Crystal; Space group; Case; Theory; Remark; Result
CdCsF₆Ga; Imma; -; r2SCAN meta-GGA; -; electron effective mass 0.53 electron masses
Se₄Tl₄U; C2/m; -; r²SCAN+rVV10; -; "energy above hull 0.0 meV/atom; cohesive energy 3.77 eV/atom; density 8.34 g/cm³"
Pd₃Rb₂Se₄; Fmmm; -; r²SCAN+rVV10; -; "hole mass (along b) 1.1 m_e; hole mass (along c) 1.3 m_e; hole mass (along a) 4.3 m_e"
Hf₂PdSi₂; Immm; at 1.5 GPa; HSEsol; -; density of states within about 0.2 eV of the Fermi level 0.392 states/eV per atom
Mg2ZrRh3; P4/mmm; -; r2SCAN meta-GGA; -; "permittivity at 633 nm (ε1) -3.3; permittivity at 633 nm (ε2) 16"
AlHf₅Pb₂; I4/mcm; (101)-oriented surface, 4.9 Å film; HSE03; doubtful: it includes the strain energy of another functional's geometry; surface energy 1.47 J/m²
ordered GaSe₀.₅S₀.₅; P6₃mc; -; HSE06 hybrid DFT; -; theoretical band gap 2.11 eV
Au4Li2Pd; Immm; -; DFT-LDA; doubtful: it includes the strain energy of another functional's geometry; formation energy -0.35 eV per atom
KSbSe2; P-1; (010) surface; r²SCAN+rVV10; -; surface ionization energy 4.58 eV
Ba₃HfO₉Ti₂; P3̄m1; -; HSE06 hybrid DFT; -; formation energy -3.30 eV per atom
AsGaIn₂P₂; Pm; neutral gallium vacancy (VGa) (next to 1 As and 3 P), 24-atom cell; r2SCAN meta-GGA; -; "mean outward shift of the defect site's first shell of neighbours -0.076 Å; largest shift of a host atom 0.305 Å"
Ca4InSn3; Pmm2; -; r2SCAN meta-GGA; -; "states at the Fermi level per eV per atom of its element (Ca 3d) 0.20; states at the Fermi level per eV per atom of its element (In 5s) 0.018; states at the Fermi level per eV per atom of its element (In 5p) 0.31; states at the Fermi level per eV per atom of its element (Sn 5s) 0.012; states at the Fermi level per eV per atom of its element (Sn 5p) 0.17"